## CaV4O10 [P-1]
r²SCAN+U results
remark: the magnetic order is undecided
net magnetic moment: 2.00 μB per formula unit

## Co2CrGaO6 [R3]
PBEsol+SOC results
remark: another spin order may be lower
magnetic moment per formula unit: 3.00 μB